Computed values

formula & space group & method & result \\
\hline
Hf2ZrSiC4 & P3m1 & r²SCAN & cell volume V 117.0 Å³; number of atoms in the cell 8 \\
HfSi2C2Sn & Imm2, #44 & r²SCAN & cell volume (Z = 2) 178.3 Å³ \\
KHg4As3 & P4/mmm, #123 & PBEsol & volume of the unit cell 189.9 Å³; number of atoms in the cell 8 \\
Ca3Se2Te & P-3m1 & LDA & unit cell volume (6 atoms) 157.1 Å³; volume per atom 26.19 Å³ \\
TaCoNiIr & Pmmm, #47 & r²SCAN & unit cell volume 52.12 Å³; number of atoms in the cell 4; volume per atom 13.03 Å³ \\
Ca3Cu6(PO4)8 & P1, #1 & r²SCAN & unit cell volume (Z = 1) 631.1 Å³ \\
Er2SbSe & R-3m & HSE06 & unit cell volume (hexagonal axes, Z = 3) 312.5 Å³; volume per atom 26.04 Å³ \\
Ni2ZnGa & P2_1, #4 & r²SCAN & unit-cell volume (Z = 2) 96.72 Å³; volume per atom 12.09 Å³ \\
TiAl5Mo3Ni3 & Cmm2, #35 & PBEsol & volume of the conventional unit cell (Z = 2) 323.9 Å³; volume per atom 13.50 Å³ \\
Mg2Au2AlGa & P-4m2, #115 & PET-OMAD-S (machine-learned potential) & volume of the conventional unit cell 118.0 Å³; number of formula units Z 1 \\
Ba2TeO & P4/mmm, #123 & r²SCAN & volume of the conventional unit cell (4 atoms) 139.6 Å³; volume per atom 34.91 Å³ \\
KSrSiO3F & P-6m2, #187 & SevenNet-0 (machine-learned potential) & unit-cell volume 132.9 Å³; number of atoms in the cell 7 \\
AgInSeS & Pm & PBEsol & volume of the unit cell (Z = 2) 205.8 Å³ \\
Au2CuIn3 & P-3m1 & PBE & cell volume V (Z = 2) 262.2 Å³; volume per atom 21.85 Å³ \\
Au & Im-3m, #229 & PET-OMat-S (machine-learned potential) & cell volume V (2 atoms) 36.01 Å³ \\
YNbSe4 & I41/a & PET-OMAD-S (machine-learned potential) & conventional cell volume 606.4 Å³; number of atoms in the cell 24 \\
La5LiS8 & I-4 & r²SCAN & unit-cell volume 664.1 Å³; number of atoms in the cell 28; volume per atom 23.72 Å³ \\
Zr3Sn4Sb2 & C2, #5 & r²SCAN & unit cell volume 409.7 Å³; number of atoms in the cell 18; volume per atom 22.76 Å³ \\
CsTe2Se & P-1, #2 & r²SCAN+rVV10 & cell volume V 322.5 Å³; number of atoms in the cell 8 \\
TiNi4Al5 & P4/mmm, #123 & PET-OMat-S (machine-learned potential) & conventional cell volume 128.3 Å³; number of atoms in the cell 10 \\
Ca2Ir2Sn2B & C2/m, #12 & r²SCAN & conventional cell volume (14 atoms) 299.7 Å³ \\
CrWO4 & P-42_1m, #113 & HSE06 & volume of the unit cell (Z = 4) 251.0 Å³ \\
PbBiO3 & Pm-3m & PBEsol & unit cell volume (5 atoms) 80.27 Å³ \\
alpha-Ta & - & PBE & cell volume (2 atoms) 36.62 Å³ \\